Computed values

[r²SCAN] rhombohedral Si₂B₃O₆N [R32, #155]: theoretical E_gap = 5.63 eV
[r²SCAN+rVV10] triclinic C₆H₈CaN₂O₈S₂ [P1̄, #2]: elastic tensor component C11 = 30.7 GPa, elastic tensor component C12 = 19.6 GPa, elastic tensor component C13 = 20.4 GPa, elastic tensor component C22 = 45.9 GPa, elastic tensor component C23 = 33.6 GPa, elastic tensor component C33 = 81.9 GPa
[r²SCAN + spin-orbit coupling] rhombohedral Ti₃Co₄Ga intermetallic [R3̄m, #166]: magnetic polarization J (spin only) = 0.34 T
[r²SCAN] rhombohedral ordered Ge₀.₅Si₃.₅C [R3m, #160], -2% biaxial strain parallel to (0001): minimum optical phonon frequency ω_min at the Γ point (imaginary modes negative) = 83.54 cm^-1
[r²SCAN] orthorhombic Sc₃Al₅ intermetallic [Pnma, #62]: ħω_p = 2.58 eV, root-mean-square Fermi velocity = 3.09 ×10⁵ m/s, ρ·λ = 24.3 ×10⁻¹⁶ Ω m², minimum plasma frequency = 2.45 eV, Drude plasma energy (maximum over directions) = 2.77 eV, electrical resistivity times electron mean free path (ρ·λ) for transport along the best axis = 21.9 ×10⁻¹⁶ Ω m²
[r²SCAN+U] rhombohedral nickel iron oxide (NiFeO₃) [R3, #146]: elastic tensor component C15 = 3.2 GPa
[r²SCAN] amorphous Sb13As6Se61S20 (remark: a learned potential made the glass): static relative permittivity = 12.0
[GGA-PBEsol] orthorhombic RuCoAl₂ intermetallic [Pmm2, #25], neutral V_Al (next to 6 Al, 2 Co and 6 Ru), supercell of 24 atoms: electronic density of states near the Fermi level (within about 0.4 eV) = 0.815 states/eV per atom
[r²SCAN + spin-orbit coupling] monoclinic Y₄N₂Se₂S [C2/m, #12], hole transport: Seebeck coefficient at 900 K and a carrier concentration of 1e+18 cm⁻³ = 691 uV/K, Seebeck coefficient at 900 K and a carrier concentration of 1e+19 cm⁻³ = 493 uV/K, Seebeck coefficient at 900 K and a carrier concentration of 1e+20 cm⁻³ = 300 uV/K, Seebeck coefficient at 900 K and a carrier concentration of 1e+21 cm⁻³ = 137 uV/K
[HSE06] tetragonal strontium aluminum telluride (SrAl₂Te₄) [P4/nbm, #125]: theoretical minimum direct band gap = 2.16 eV, theoretical E_gap with SO coupling = 1.93 eV
[r²SCAN] trigonal Y₆MgSi₂S₁₄ [P3, #143]: bulk modulus K = 72 GPa
[r²SCAN] orthorhombic calcium indium chloride (CaInCl₃) [Cmcm, #63], in the unit cell of CaInBr₃ (remark: without LO-TO splitting): highest optical phonon frequency at Γ = 223 cm^-1
[r²SCAN] trigonal Fe₂Co₃Sn intermetallic [P3̄m1, #164]: minimum optical phonon frequency ω_min at the Γ point (imaginary modes negative) = 161.7 cm^-1
[r²SCAN] tetragonal lanthanum palladium silicide (LaPdSi) [I4₁md, #109]: superconducting energy gap = 0.67 meV, superconducting gap spread = 42 %, London penetration depth λ_L = 83 nm, coherence length in the superconducting state = 68 nm, renormalized Sommerfeld coefficient γ_0(1 + λ_ep) = 7.4 mJ/(K² mol of formula units), spin-summed density of states at the Fermi energy = 0.61 per eV per atom
[HSE06] amorphous AlN, Ta on Al's site, mean over sites (remark: this method failed its lab check in oxides; a learned potential made the glass): (+1/+2) double donor level above the valence band = 2.11 eV, (+1/+2) double donor level below the conduction band = 1.41 eV, (0/+1) donor level above the valence band = 2.51 eV, (0/+1) donor level below the conduction band = 1.01 eV, (-1/0) acceptor level above the valence band = 3.15 eV
[r²SCAN] orthorhombic YRhIr intermetallic [Imma, #74]: Y 4d PDOS at E_F (states/eV/Y atom) = 0.34, Rh 4d PDOS at E_F (states/eV/Rh atom) = 0.42, Ir 5d PDOS at E_F (states/eV/Ir atom) = 0.60
[HSE03] trigonal Pd₂In₃ intermetallic [P3̄m1, #164]: minimum optical phonon frequency ω_min at the Γ point (imaginary modes negative) = 88.65 cm^-1
[r²SCAN] cubic sodium cerium rhodium hydride (NaCeRhH₆) [F4̄3m, #216]: DOS at E_F = 0.29 per eV per atom
[r²SCAN+rVV10] hexagonal tungsten sulfide selenide (WSeS) [P6̄m2, #187]: V/N = 19.3 Å3/atom
[HISS] TiCoGe [P63/mmc] (remark: doubtful: a missing or small moment may come from starting with too little spin, or none): minimum optical phonon frequency ω_min at the Γ point (imaginary modes negative) = 131.5 cm^-1
[r²SCAN] monoclinic strontium bismuth oxide (SrBiO₃) [C2/m, #12]: average QTAIM atomic volume of Sr = 17.6 Å^3, average QTAIM atomic volume of Bi = 14.8 Å^3, average QTAIM atomic volume of O = 15.2 Å^3
[r²SCAN] orthorhombic BaPtCuIn₅ intermetallic [Imm2, #44]: bulk modulus K = 62 GPa
[GGA-PBEsol] B3Al2As4Sb [R3m]: direction-averaged hole mass m_h (harmonic mean) = 0.290 m0
[r²SCAN + spin-orbit coupling] monoclinic C₅H₈O₅ [C2, #5]: valence-band spin-splitting energy = 0.00 meV, spin-orbit-induced spin splitting in the conduction band = 0.00 meV
[r²SCAN+rVV10] SiN2O7 [P-1]: formation energy = -1.04 eV per atom
[r²SCAN+rVV10] monoclinic C₁₂H₈CuN₂O₄ [C2/c, #15]: N 2p orbital occupancy per atom = 3.5, occupied N 2p band centre relative to the VBM = -5.35 eV, H 1s orbital occupancy per atom = 0.7, occupied H 1s band centre relative to the VBM = -6.28 eV, Cu 3d orbital occupancy per atom = 9.3, occupied Cu 3d band centre relative to the VBM = -2.19 eV
[r²SCAN with HSE06 band edges] CsMgH3 [R-3m], Sr on Cs's site, site 6c at 0 0 0.21 (remark: further charges may be stable): number of unpaired electrons in the +1 charge state = 0.00, number of unpaired electrons in the 0 charge state = 1
[r²SCAN] monoclinic Au₂ZnSn intermetallic [P2₁/m, #11], 119Sn Mössbauer parameters: δ(Sn) relative to CaSnO₃ or SnO₂ = 2.58 mm/s, Mössbauer quadrupole splitting of tin = 0.53 mm/s, principal EFG component V_zz at the Sn site = -6.36 ×10²¹ V/m², Sn-site field-gradient asymmetry parameter = 0.21
[GGA-PBEsol] orthorhombic tantalum titanium manganese boride (TaTiMn₄B₂) [Amm2, #38], uniaxial strain ε = +0.8% along [100]: maximum first-shell bond length around boron = 2.510 Å, average lateral strain = -0.197 %
[r²SCAN with HSE06's shift] amorphous TiO₂-doped SiO₂ (23 mol% TiO₂) (remark: a learned potential made the glass): theoretical Tauc gap = 5.004 eV, n(633 nm) = 1.610
[r²SCAN+rVV10] tetragonal Ce₄FeBi₂ intermetallic [I4/mmm, #139]: ε_2 at 0.5 eV excluding the intraband (Drude) term = 41, ε_2 at 0.75 eV excluding the intraband (Drude) term = 24, ε_2 at 1 eV excluding the intraband (Drude) term = 16, ε_2 at 1.25 eV excluding the intraband (Drude) term = 9.5, ε_2 at 1.5 eV excluding the intraband (Drude) term = 10, ε_2 at 2 eV excluding the intraband (Drude) term = 15
[r²SCAN+rVV10] triclinic C₂₁H₁₄N₂OS [P1̄, #2]: principal EFG component V_zz at the O site = -14.1 ×10²¹ V/m², O-site field-gradient asymmetry parameter = 0.29, absolute value of eQV_zz/h at the oxygen nucleus = 8.74 MHz, highest ν_NQR(O) = 2.58 MHz, principal EFG component V_zz at the S site = 16.7 ×10²¹ V/m², S-site field-gradient asymmetry parameter = 0.47